{"compound": "ordered Zr0.5Ti0.5", "space_group": "P-3m1, trigonal", "system": "4:4 superlattice", "method": "PBEsol+DMFT", "Sommerfeld parameter γ [mJ/(mol K²)]": 2.526}
{"compound": "palladium silver copper sulfide (PdAgCuS4)", "space_group": "Imma, orthorhombic", "system": "at a pressure of 6 GPa", "method": "PBEsol+DMFT", "Sommerfeld parameter γ [mJ/(mol K²)]": 5.957}
{"compound": "Sc4Mo4Sn3Ge", "space_group": "I4mm", "method": "PBEsol+DMFT", "Sommerfeld parameter γ [mJ/(mol K²)]": 16.38}
{"compound": "B2 RhIn", "method": "PBEsol+DMFT", "Sommerfeld parameter γ [mJ/(mol K²)]": 4.502}
{"compound": "Mg-Sc-Ni compound MgScNi", "system": "thin (001)-oriented layer, about 8 Å thick, orientation given in the ordered crystal's axes, with zinc in place of the outermost magnesium", "method": "PBEsol+DMFT", "Sommerfeld parameter γ [mJ/(mol K²)]": 6.609}
{"compound": "TmNi2P2", "space_group": "I4/mmm", "method": "PBEsol+DMFT", "Sommerfeld parameter γ [mJ/(mol K²)]": 3.565}
{"compound": "Co-Pd-Cu-Sn compound CoPd2Cu3Sn2", "space_group": "Pmmm, orthorhombic", "method": "PBEsol+DMFT", "Sommerfeld parameter γ [mJ/(mol K²)]": 24.096}
{"compound": "WV2S2Se4", "space_group": "Cm, monoclinic", "method": "PBEsol+DMFT", "Sommerfeld parameter γ [mJ/(mol K²)]": 19.251}